compound; symmetry; functional; result
Sc2ZrSnN; P4/mmm; r2SCAN; "modulus of rigidity (G) 54.3 GPa; E-modulus 143 GPa; Poisson's ratio 0.31; theoretical density 5.86 g/cm3; bulk modulus 127 GPa; elastic anisotropy index Aᵁ 0.32"
cubic PbPtSe; P2₁3; r2SCAN; "modulus of rigidity (G) 48 GPa; E-modulus 125 GPa"